## Cd3ZnS4 (space group P-43m), S on Zn's site
r2SCAN with HSE06 band edges results
transition level above valence band (-1/-2): 2.09 eV
transition level below conduction band (-1/-2): 0.24 eV

## monoclinic CdSiAsP (space group Cc), P vacancy (VP)
DD-RSH-CAM results
remark: further charges may be stable
transition level above valence band (+3/+1): 0.19 eV
transition level below conduction band (+3/+1): 1.64 eV
transition level above valence band (+1/0): 0.62 eV
transition level below conduction band (+1/0): 1.21 eV
transition level above valence band (0/-1): 0.65 eV
transition level below conduction band (0/-1): 1.19 eV